First-principles data

compound  symmetry  case  method  remark  result
iron chromium sulfide  No. 12  (40-1) slab, outermost layer S, subsurface Cr  DFT-r2SCAN  -  moment within spheres of topmost atoms (Cr) 2.67 μB; moment within spheres of topmost atoms (Fe) 3.20 μB
nickel carbodiimide  No. 194  (10-10) slab, outermost layer CN2, subsurface 2 Ni  DFT-r2SCAN  -  moment within spheres of topmost atoms (Ni) 1.44 μB
Ti4SrO8  No. 2  (001) slab, outermost layer a half layer of Sr, subsurface 3 O  r²SCAN+U  The ionisation energy lies outside the usual range, so it may be wrong  moment within spheres of topmost atoms (Ti) 0.01 μB
CoBaN3  No. 12  (001) slab, outermost layer N, subsurface N and Ba  DFT-r2SCAN  -  moment within spheres of topmost atoms (Co) 1.05 μB
Pt3V  No. 221  (110) slab, outermost layer a half layer of VPt, subsurface 2 Pt  DFT-r2SCAN  -  moment within spheres of topmost atoms (V) 1.95 μB
RbMnCl3·2H2O  No. 2  (001) slab, outermost layer H, subsurface Cl  r²SCAN+U  -  moment within spheres of topmost atoms (Mn) 4.26 μB
FeCo3Ga2  P4/mmm  (001) surface, ending in half a plane of Co over Ga, Co and Fe  DFT-r2SCAN  -  moment within spheres of topmost atoms (Co) 1.52 μB; moment within spheres of topmost atoms (Fe) 3.07 μB
Co2B  I4/mcm  (101) surface, ending in Co over B  DFT-r2SCAN  -  moment within spheres of topmost atoms (Co) 1.66 μB
C12H16CuN4O4  No. 14  (010) slab, outermost layer a half layer of H, subsurface H, H, H, O, CO, C, C2H3, C, N, CuC2H2N2, N, C, C2H3, C, CO, O, H, H, H, 2 H and H  r²SCAN+rVV10  -  moment within spheres of topmost atoms (Cu) 0.69 μB
BaCr(PO4)2  C2/m  (001) surface, ending in half a plane of Ba over O  DFT-r2SCAN  -  moment within spheres of topmost atoms (Cr) 1.71 μB
NpCl4  I41/amd  (100) surface, ending in Cl over NpCl2  r²SCAN+rVV10  -  moment within spheres of topmost atoms (Np) 2.80 μB
AlFe2O4 spinel  No. 227  (100) slab, outermost layer a half layer of Fe2O4, subsurface Al  DFT-r2SCAN  -  moment within spheres of topmost atoms (Fe) 3.47 μB
Sr2FeReO6  I4/m  (100) surface, ending in half a plane of O over half a plane of O and Sr2FeReO2  DFT-r2SCAN  -  moment within spheres of topmost atoms (Fe) 3.33 μB; moment within spheres of topmost atoms (Re) 0.33 μB
Cr4AlNiS8  No. 216  (310) slab, outermost layer NiCrS2 (out of NiAlCr2S4), subsurface a half layer of Cr2S4, AlCrS2 (out of NiAlCr2S4) and Cr2S4  DFT-r2SCAN  -  moment within spheres of topmost atoms (Ni) 0.80 μB; moment within spheres of topmost atoms (Cr) 2.72 μB
CuEuTeF  No. 129  (100) slab, outermost layer CuEuTeF, subsurface CuEuTeF  DFT-r2SCAN  -  moment within spheres of topmost atoms (Eu) 6.72 μB
TiCr2S4  No. 12  (20-1) slab, outermost layer S, subsurface Cr  DFT-r2SCAN  -  moment within spheres of topmost atoms (Cr) 3.10 μB; moment within spheres of topmost atoms (Ti) 0.94 μB
magnesium ferrite  No. 63  (100) slab, outermost layer MgFe2O4, subsurface MgFe2O4  r²SCAN+U  -  moment within spheres of topmost atoms (Fe) 3.65 μB
Na2MnS2O8  No. 15  (11-1) slab, outermost layer Na, subsurface O, O and SO2  r²SCAN+U  -  moment within spheres of topmost atoms (Mn) 4.19 μB
NiMn4O8  C2/m  (20-1) surface, ending in half a plane of Ni over 2 O  r²SCAN+U  -  moment within spheres of topmost atoms (Ni) 1.51 μB; moment within spheres of topmost atoms (Mn) 2.60 μB
ferric selenite  No. 176  (10-10) slab, outermost layer O, subsurface Se and 2 O  r²SCAN+U  -  moment within spheres of topmost atoms (Fe) 3.81 μB
V3La5O7S6  No. 59  (001) slab, outermost layer S, subsurface 2 La  DFT-r2SCAN  -  moment within spheres of topmost atoms (V) 1.36 μB
Ta2VO6  P42/mnm  (001) surface, ending in half a plane of VO2 over TaO2  r²SCAN+U  -  moment within spheres of topmost atoms (V) 1.97 μB
CrBaF4  No. 140  (100) slab, outermost layer 2 F, subsurface BaCr  r²SCAN+U  -  moment within spheres of topmost atoms (Cr) 2.96 μB
IrZnLa2O6  No. 14  (11-3) slab, outermost layer O, subsurface 3 O  DFT-r2SCAN  -  moment within spheres of topmost atoms (Ir) 0.42 μB